DFT results

We ran DD-r2SCANH on rubidium gold copper selenide (Rb2AuCuSe2) (C2/m, No. 12) (uniaxial [100] strain of +2%, laterally clamped) and found that its calculated VBM–CBM gap is 3.1 eV.

We ran r2SCAN meta-GGA on the (121) surface of Ba3Ag4Cd4 (Immm) and found that its γ_surf is 0.5 J/m^2.